1. HgTe (space group P3221): PBE+D3(BJ) volume of the conventional unit cell (6 atoms) 180.9 Å³, volume per atom 30.15 Å³
2. Mg4RuCu3 (space group P4/mmm): LDA volume of the conventional unit cell 113.8 Å³, number of formula units Z 1, volume per atom 14.22 Å³
3. SrPd5Si3 (space group Cmcm): r²SCAN volume of the conventional unit cell 623.9 Å³, number of atoms in the cell 36
4. PtCoNi6 (space group Pmm2): PET-OMat-S (machine-learned potential) volume of the conventional unit cell (8 atoms) 92.00 Å³
5. Os4AlSi3 (space group I4/mmm): r²SCAN volume of the conventional unit cell 204.5 Å³, number of formula units Z 2
6. NaNH2 (space group Cmcm): r2SCAN+D3 volume of the conventional unit cell (16 atoms) 139.2 Å³
7. Ga4BiAs3 (space group P-43m): r2SCAN+rVV10 volume of the conventional unit cell 196.6 Å³, number of formula units Z 1
8. Th2ReTc3 (space group P6_3/mmc): r²SCAN volume of the conventional unit cell 232.8 Å³, number of formula units Z 2, volume per atom 19.40 Å³